compound  symmetry  method  centroid of the occupied As 4s PDOS (EF = 0) [eV]  arsenic 4p occupation number per atom  centroid of the occupied As 4p PDOS (EF = 0) [eV]
Na₂Zn₃SnAs₄  Cm, monoclinic  DFT-r2SCAN  -10.91  4.4  -2.76